DFT results

DFT-PBEsol run on LaIn3 (Pm-3m, No. 221) finished: unit cell volume (4 atoms) = 103.5 Å³
DFT (r2SCAN) run on HfTi3O8 (Cm) finished: cell volume (24 atoms) = 289.5 Å³, volume per atom = 12.06 Å³
SevenNet-l3i5 (machine-learned potential) run on ordered Mg0.25Zn0.75O (Pm-3m, No. 221) finished: unit cell volume (8 atoms) = 80.68 Å³
hybrid DFT (HSE06) run on ordered Ta1.5Nb0.5W (P4/mmm, No. 123) finished: unit cell volume (6 atoms) = 103.1 Å³
DFT (r2SCAN) run on Cu2InGaS4 (I-42m, No. 121) finished: conventional cell volume = 317.3 Å³, number of formula units Z = 2
hybrid DFT (HSE06) run on TiSi39C40 (Pmm2, No. 25) finished: unit cell volume (80 atoms) = 828.0 Å³
DFT (r2SCAN) run on Hg5In2S8 (I-4m2) finished: unit cell volume = 777.0 Å³, number of atoms in the cell = 30
DFT-PBEsol run on Ge (Cmcm) finished: volume of the unit cell (4 atoms) = 75.58 Å³
r2SCAN+rVV10 run on NaCl-type YbP finished: cell volume = 173.8 Å³, number of formula units Z = 4
r2SCAN+U run on AgCoF6 (P-1) finished: unit cell volume = 102.8 Å³, number of formula units Z = 1
DFT (r2SCAN) run on cubic SnO2 (Pa-3, No. 205) finished: unit cell volume (Z = 4) = 133.4 Å³
DFT (r2SCAN) run on CoPdZrSi2 (C2) finished: unit-cell volume (30 atoms) = 435.5 Å³, volume per atom = 14.52 Å³
SevenNet-l3i5 (machine-learned potential) run on Ba2Zn3CdO6 (C2) finished: volume of the conventional unit cell (24 atoms) = 353.9 Å³
PET-OMAD-S (machine-learned potential) run on Mg2ZnTe3 (P6_3/mcm, No. 193) finished: unit cell volume (12 atoms) = 325.2 Å³
DFT-PBEsol run on Sc2InGaO6 (R3, No. 146) finished: unit cell volume (hexagonal axes) = 339.2 Å³, number of formula units Z = 3
DFT (r2SCAN) run on Co2Ni5Ga4Sb4 (R-3m, No. 166) finished: unit cell volume (hexagonal axes) = 680.9 Å³, number of formula units Z = 3
DFT (r2SCAN) run on V2Au3N (P-3m1, No. 164) finished: unit cell volume = 168.2 Å³, number of formula units Z = 2
MACE-MPA-0 (machine-learned potential) run on WMoN (I-4m2, No. 119) finished: volume of the unit cell (Z = 4) = 146.3 Å³
r2SCAN+rVV10+SOC run on ScPtAgZn (F-43m, No. 216) finished: cell volume = 260.5 Å³, number of atoms in the cell = 16
DFT (r2SCAN) run on IrGe (P2_13, No. 198) finished: conventional cell volume = 116.4 Å³, number of formula units Z = 4, volume per atom = 14.54 Å³
LAK run on CaSc2AlO (P4/mmm) finished: unit cell volume (5 atoms) = 94.15 Å³, volume per atom = 18.83 Å³
r2SCAN+rVV10 run on TaOCl3 (Immm) finished: unit cell volume (20 atoms) = 473.8 Å³, volume per atom = 23.69 Å³
MACE-MPA-0 (machine-learned potential) run on Nb4Si2BC (P312, No. 149) finished: unit cell volume = 342.2 Å³, number of formula units Z = 3
optB86b-vdW run on Cu (Fm-3m) finished: volume of the conventional unit cell = 46.68 Å³, number of atoms in the cell = 4
DFT (r2SCAN) run on YMoGe (Pnma, No. 62) finished: unit cell volume = 237.7 Å³, number of formula units Z = 4, volume per atom = 19.81 Å³
DFT-PBEsol run on Ga6AlInP6As2 (P1) finished: conventional cell volume = 342.0 Å³, number of formula units Z = 1, volume per atom = 21.37 Å³
hybrid DFT (HSE06) run on AuAg (P2_1/m, No. 11) finished: unit-cell volume (Z = 2) = 70.51 Å³
DFT (r2SCAN) run on YLiO2 (P6_3/mmc, No. 194) finished: unit cell volume = 120.3 Å³, number of formula units Z = 2
DFT (r2SCAN) run on La3Y5Al8O24 (Pm, No. 6) finished: volume of the unit cell = 419.6 Å³, number of atoms in the cell = 40
HSEsol run on CuPt-ordered Ga0.5Al0.5As (R3m, No. 160) finished: unit cell volume (hexagonal axes) = 268.9 Å³, number of atoms in the cell = 12, volume per atom = 22.41 Å³
PBE+D3(BJ) run on Sn2GeSe6 (C2/m, No. 12) finished: conventional cell volume = 441.2 Å³, number of atoms in the cell = 18, volume per atom = 24.51 Å³
DFT (r2SCAN) run on Co4AlSi3 (R3) finished: cell volume V (hexagonal axes, 24 atoms) = 261.4 Å³, volume per atom = 10.89 Å³